Task: estimate the HSE06 result for tetragonal Ag3CuBe2Si2Se8 (space group P-4).
Answer: calculated energy band gap 2.47 eV

Q: What does HISS give for monoclinic Ti3Nb2AlRu6 (space group C2/m)?
A: The calculated energy band gap is 0.00 eV.

Measurements on unstrained BAs (cubic, F-43m) find a band gap of 1.81 eV.
Q: What does r²SCAN give for cubic BAs (space group F-43m) (uniaxial strain ε = -2% along [001])?
A: The calculated energy band gap is 0.98 eV.

Task: estimate the HSE06 result for ErBiO4 (space group C2/c) (remark: 4f levels left out).
Answer: calculated energy band gap 2.16 eV

As measured, unstrained AlP (zinc blende, F-43m) has a band gap of 2.43 eV (298 K).
Q: What does evGW@r2SCAN give for tetragonal AlP (space group P42/mnm) (uniaxial strain ε = -3% along [001])?
A: The calculated energy band gap is 2.80 eV.

Task: estimate the optPBE-vdW result for hexagonal Yb3InN2 (space group P63/mmc) (remark: 4f levels left out).
Answer: calculated energy band gap 0.00 eV

Task: estimate the r²SCAN result for rhombohedral BaCaZn17 (space group R3m).
Answer: calculated energy band gap 0.00 eV

Q: What does PBEsol give for CoIrSb2O8 (space group P-1) (+1.5% biaxial strain in the (010) plane, other dimensions held)?
A: The calculated energy band gap is 0.00 eV.

Task: estimate the HSE03 result for NbTiSi (space group I4/mmm).
Answer: calculated energy band gap 0.00 eV

Q: What does HSE06 give for ThV2O7·2H2O (space group P-1)?
A: The calculated energy band gap is 4.76 eV.

Q: What does r2SCAN0 give for rhombohedral K3TeO3F3 (space group R3)?
A: The calculated energy band gap is 5.80 eV.

Task: estimate the HSE06 result for YSc3Te6 (space group P21/m).
Answer: calculated energy band gap 0.63 eV

Q: What does HSE06 give for ThSiC2 (space group P212121)?
A: The calculated energy band gap is 1.24 eV.

Task: estimate the HSE06 result for KTl2CuCl5 (space group Ibam).
Answer: calculated energy band gap 1.09 eV

Q: What does HSE06 give for rhombohedral Y4PdAu2Zn (space group R-3m) (uniaxial strain ε = +2% along [11-20])?
A: The calculated energy band gap is 0.00 eV.

Task: estimate the r²SCAN result for orthorhombic Pt6AuZn5 (space group Immm).
Answer: calculated energy band gap 0.00 eV

Task: estimate the r²SCAN result for Y2Al3InN6 (space group P1).
Answer: calculated energy band gap 2.65 eV

Task: estimate the r2SCAN+rVV10 result for CsSrHgI5 (space group C2/c).
Answer: calculated energy band gap 2.37 eV

Task: estimate the HSE12s result for LaCrCl2F4 (space group I4/mmm) (+2% biaxial strain in the (001) plane, other dimensions held).
Answer: calculated energy band gap 4.68 eV

Task: estimate the DD-RSH-CAM result for cubic ordered LiCl0.75Br0.25 (space group Pm-3m).
Answer: calculated energy band gap 9.01 eV

Task: estimate the MGGAC result for trigonal B3P2Sb (space group P3m1) (+1.5% isotropic strain within the (0001) plane).
Answer: calculated energy band gap 0.81 eV

Task: estimate the r2SCAN+rVV10 result for TlTb5Te4 (space group I4/m) (remark: 4f levels left out).
Answer: calculated energy band gap 0.00 eV

Q: What does HSE06 give for tetragonal B2BiAs (space group P-4m2)?
A: The calculated energy band gap is 0.85 eV.

Q: What does HSE06 give for double perovskite La2MgZrO6?
A: The calculated energy band gap is 5.95 eV.